Simulation summary

Within SevenNet-0 (machine-learned potential), cubic Fe2AlGe in Fm-3m is found to have a unit-cell volume (Z = 4) of 187.7 Å³ and a volume per atom of 11.73 Å³.

Within GGA-PBEsol, t-HfO2 is found to have a volume of the conventional unit cell of 65.42 Å³ and a number of atoms in the cell of 6.